Computed values

According to r²SCAN+rVV10, UHgCl4 in No. 15 has a valence band effective density of states N_v at 300 K of 2.5e+20 cm^-3, an energy separation to the next valence band of the same spin of 0.15 eV and a magnitude of the VBM offset between spin channels of 0.00 eV.
At the MACE-MPA-0 (machine-learned potential) level, Zr2NiSb in Amm2 shows a lowest ω_opt(Γ) (< 0 if imaginary) of 91.59 cm-1.
At the r²SCAN shifted to the HSE06 gap level, InMgLiF6 in No. 102 shows a refractive index perpendicular to the c axis at 589 nm of 1.43 and a c-axis refractive index at 589 nm of 1.45.
At the HSE06 level, InO in No. 92 shows a calculated direct gap E_g,dir of 3.686 eV.